Computed values

formula	symmetry	functional	result
Ca2Sn2SiP	P4mm	DFT-r2SCAN	unit-cell volume 159.4 Å³; number of formula units Z 1
ordered Sc0.5Ga0.5N	P4/mmm	DFT-PBEsol	unit-cell volume (4 atoms) 41.86 Å³
Y3Ge4	Cmcm	r²SCAN+rVV10	unit-cell volume 614.3 Å³; number of atoms in the cell 28
B2NP	P3m1	DFT-PBE	unit-cell volume (4 atoms) 35.39 Å³
ZnAgZr	P63/mmc	DFT-r2SCAN	unit-cell volume (Z = 2) 105.7 Å³
In3SbAs2	Imm2	SevenNet-l3i5 (machine-learned potential)	unit-cell volume (Z = 2) 381.5 Å³
BaYCuSe3	Cmcm	DFT-r2SCAN	unit-cell volume (24 atoms) 622.8 Å³
Ti2CoAl3	R-3m	MS-PBEl	unit-cell volume (hexagonal axes, 18 atoms) 266.0 Å³